First-principles data

Crystal & Symmetry & System & Method & Computed band gap [eV] \\
\hline
Ir₂RuW & #119 & keeping the WRuNi₂ lattice & HSE12s & 0.00 \\
Al₂₈Fe₈Os₈Si₃ & #3 & - & HSE06 & 0.00 \\
CaI₄Li₄Te & #156 & - & HSE06 & 3.70 \\
AcKO₂ & #166 & - & r²SCAN & 3.72 \\
Ba2PI & R-3m & - & HSE06 & 1.98 \\
Bi₆Te₅Zr & #164 & - & r2SCAN+rVV10 & 0.00 \\
MgCdVO4 & Cm & - & HSE06 & 3.12 \\
BaHfO₈V₂ & #164 & - & DD-r2SCANH & 5.72 \\
Ag2PdCl5 & Cmcm & - & HSE06 & 0.00 \\
molybdenum disulfide & #194 & - & GW (G0W0@r2SCAN) & 1.75 \\
InGa2N2Sb & Imm2 & - & BEEF-vdW & 0.00 \\
BrCu₂S & #122 & - & HSE06+D3 & 0.00 \\
Zr8Pt & I4/mmm & - & PBEsol & 0.00 \\
Ba₂K₂S₆U & #12 & - & HSE06 & 2.37 \\
Nb₂W₇ & #164 & - & HSE06 & 0.00 \\
EuRbSb & #129 & - & HSE06 & 1.60 \\